DFT results

- CsCu2F6 in I41/amd: r²SCAN+rVV10 cell volume V (36 atoms) 523.1 Å³
- RbTlTa2O6 in Fm-3m: HSEsol cell volume V 514.0 Å³, number of formula units Z 4
- vacancy-ordered double perovskite cesium platinum iodide: GGA-PBE cell volume V (Z = 4) 1632 Å³
- GaScO3 (gallium scandium oxide) in R3c: r²SCAN cell volume V (hexagonal axes) 320.6 Å³, number of atoms in the cell 30
- Ge (germanium) in Ia-3: r²SCAN cell volume V (16 atoms) 338.7 Å³
- Zr-Nb compound ZrNb9 in P4/mmm: r²SCAN cell volume V (Z = 1) 184.7 Å³
- Ca2N2S in C2/c: LDA cell volume V (20 atoms) 327.2 Å³
- Ba4SrInAl5 in P-6m2: r²SCAN cell volume V (Z = 1) 354.9 Å³
- LiGa(BO3)(OH)·H2O in Cc: r²SCAN+rVV10 cell volume V 465.5 Å³, number of atoms in the cell 44, volume per atom 10.58 Å³
- rock-salt AlAs in Fm-3m: GFN1-xTB (tight binding) cell volume V 132.5 Å³, number of formula units Z 4
- SSeTe2V2 in P3m1: rev-vdW-DF2 cell volume V 128.9 Å³, number of atoms in the cell 6
- Mg3Sc2N4 in C2/c: PET-OMat-S (machine-learned potential) cell volume V 458.9 Å³, number of formula units Z 4
- CsFeRuAs2 in P4/nmm: r²SCAN cell volume V (10 atoms) 243.8 Å³, volume per atom 24.38 Å³
- W-V-Pd compound WVPd4 in P4/mmm: r²SCAN cell volume V 88.17 Å³, number of formula units Z 1
- Sb8Se3S9 in Pm: SevenNet-0+D3(BJ) (machine-learned potential) cell volume V 473.3 Å³, number of formula units Z 1
- La3SSe2 in Immm: GGA-PBE cell volume V 328.8 Å³, number of atoms in the cell 12, volume per atom 27.40 Å³
- Pd-Ag-Au compound Pd9Ag2Au in P-3m1: GGA-PBEsol cell volume V (Z = 1) 180.5 Å³
- CdSe3Te2Zn4 in Imm2: GGA-PBEsol cell volume V 512.2 Å³, number of formula units Z 2, volume per atom 25.61 Å³
- Mg3ZnCl8 (magnesium zinc chloride) in P1: GGA-PBEsol cell volume V 334.0 Å³, number of formula units Z 1
- SrS2 (strontium disulfide) in C2/c: LDA cell volume V 283.3 Å³, number of atoms in the cell 12
- MgHgPb2As4 in C2: r²SCAN cell volume V 474.7 Å³, number of formula units Z 2, volume per atom 29.67 Å³
- Ta2ReC2 (tantalum rhenium carbide) in I4/mmm: GGA-PBEsol cell volume V 118.3 Å³, number of atoms in the cell 10
- AlSc3Ru2 in P4/mmm: vdW-DF2 cell volume V (6 atoms) 110.5 Å³
- Mo2TeSe3 in C2/m: BEEF-vdW cell volume V 566.5 Å³, number of atoms in the cell 24
- Yb-In compound YbIn3 in Pm-3m: optB88-vdW cell volume V (4 atoms) 100.4 Å³, volume per atom 25.10 Å³
- CuMg14MnO16 (copper magnesium manganese oxide) in P4/mmm: r²SCAN+U cell volume V (32 atoms) 300.8 Å³
- Ta-Nb-Sn compound TaNb2Sn in P4/mmm: r²SCAN cell volume V (4 atoms) 75.12 Å³, volume per atom 18.78 Å³
- orthorhombic O5TiY2: PBE0 cell volume V (Z = 4) 426.2 Å³, volume per atom 13.32 Å³
- Li3Ti2V3O10 in P-1: r²SCAN+U cell volume V 182.3 Å³, number of atoms in the cell 18, volume per atom 10.13 Å³
- BeZn2Te3 (beryllium zinc telluride) in Cc: HISS cell volume V 629.9 Å³, number of atoms in the cell 24
- zinc-blende InP in F-43m: GGA-PBEsol cell volume V (8 atoms) 202.2 Å³, volume per atom 25.28 Å³
- LiCuAl2S4 (lithium copper aluminum sulfide) in P21: r²SCAN cell volume V 303.5 Å³, number of atoms in the cell 16, volume per atom 18.97 Å³